Calculated properties

| Compound | Symmetry | Case | Theory | Remark | Result |
|---|---|---|---|---|---|
| Mg2GaPN4 | Pmn2_1 | carbon at the nitrogen position, Wyckoff site 4b, x = 0.22, y = 0.81, z = 0.09 | r²SCAN with HSE06 band edges | - | transition level above valence band (0/-1) 1.85 eV; transition level below conduction band (0/-1) 2.20 eV |
| fcc Pd(110) on a monoclinic TiS3(001) substrate | - | - | r²SCAN+rVV10 | this method failed a lab check: work of separation | work of separation 1.57 J/m² |
| ordered Hg0.5Cd0.5Po(100) slab | Pnma | - | r²SCAN+rVV10 | - | surface energy 0.2 J/m2 |
| BaMgAgBi2 | I-4m2 | - | r²SCAN+rVV10 | - | electrons per atom (filled shells, Bi 6p) 4.4; band centre from the Fermi level (filled shells, Bi 6p) -2.24 eV |
| alpha-Si3N4 | - | arsenic interstitial | r²SCAN with HSE06 band edges | further charges may be stable | unpaired electrons (charge -3) 0.00 |
| Tl2Ag2TeS4 | C2/m | - | r2SCAN meta-GGA | - | nearest neighbours (Ag–S) 2.54 Å; nearest neighbours (Te–S) 2.72 Å; nearest neighbours (Tl–S) 3.15 Å |
| (NH3)2·H2O | P2_1/c | - | r²SCAN+rVV10 shifted to the HSE06 gap | - | refractive index at long wavelengths 1.47; electronic permittivity 2.16; refractive index at 589 nm 1.48; birefringence at long wavelengths 0.043; birefringence at 589 nm 0.046; Abbe number 68 |
| V2SiC | P63/mmc | - | r2SCAN meta-GGA | - | permittivity at 633 nm (ε1) 0.93; permittivity at 633 nm (ε2) 19 |
| Li4Mn3FeO8 | R-3m | - | r²SCAN+U | - | volume 9 Å³/atom |
| C11H12ClF3N2O2RuS | P-1 | - | r²SCAN+rVV10 | - | mean Bader charge (Cl) -0.60 e; mean Bader charge (F) -0.68 e |
| Ruddlesden–Popper Ho2Ti2O5S2 | - | - | HSE06 hybrid DFT | 4f levels left out | computed band gap 1.8 eV |
| AgBiP2Se6 | R-3 | - | r²SCAN + spin-orbit coupling | - | valence spin splitting 0.00 meV; valence spin splitting coefficient α 0.00 eV Å; conduction spin splitting 0.00 meV; conduction spin splitting coefficient α 0.00 eV Å |